Computed values

## Ta₂NbAu [Cmmm]
DFT-r2SCAN results
states at Fermi level with spin-orbit coupling: 0.72 per eV per atom

## HfZnAl₄ [Cmmm]
DFT-r2SCAN results
states at Fermi level with spin-orbit coupling: 0.35 per eV per atom
cohesive energy with spin-orbit coupling: 3.85 eV/atom

## Mg₄In₅Sn₂ [P2/m]
DFT-r2SCAN results
states at Fermi level with spin-orbit coupling: 0.37 per eV per atom

## Ga₄BiSb₂Te [I4̄2m]
r²SCAN+rVV10 results
states at Fermi level with spin-orbit coupling: 0.36 per eV per atom

## La₂Pt₃ZnP₄ [P4̄m2]
DFT-r2SCAN results
states at Fermi level with spin-orbit coupling: 0.20 per eV per atom
cohesive energy with spin-orbit coupling: 4.87 eV/atom

## La₅SbSe₄ [I4/mmm]
r²SCAN+rVV10 results
states at Fermi level with spin-orbit coupling: 0.53 per eV per atom

## Sr₂Rh₃AgSn₄ [P4̄m2]
DFT-r2SCAN results
states at Fermi level with spin-orbit coupling: 0.58 per eV per atom

## BaIr₂BAs [I4mm]
DFT-r2SCAN results
states at Fermi level with spin-orbit coupling: 0.27 per eV per atom